crystal, space group, case, functional, result
zinc-blende AlP, F-43m, Co on Al's site, DFT-HSE06, photoluminescence linewidth at 300 K for recombination of a conduction-band electron with the defect in charge state 0 0.25 eV
C3H5F6FeN4O3P, P-1, -, r²SCAN+rVV10, O 2p orbital occupancy per atom 3.8; centre of gravity of the occupied O 2p states with respect to the top of the valence band -6.27 eV; N 2p orbital occupancy per atom 3.0; centre of gravity of the occupied N 2p states with respect to the top of the valence band -5.82 eV; H 1s orbital occupancy per atom 0.7; centre of gravity of the occupied H 1s states with respect to the top of the valence band -4.45 eV
Ca3Ag9Ga2 intermetallic, Immm, -, DFT-r2SCAN, CIE 1976 lightness 90; a* 0.00; CIELAB b* 2; colour coordinate C* (CIELAB) 2
ZnAs2O4, P21/c, -, r²SCAN+rVV10, EFG Vzz (Zn) 2.80 ×10²¹ V/m²; η of the EFG at Zn 0.82; Zn quadrupolar coupling constant CQ (absolute value) 8.25 MHz; highest nuclear quadrupole resonance frequency of zinc 2.25 MHz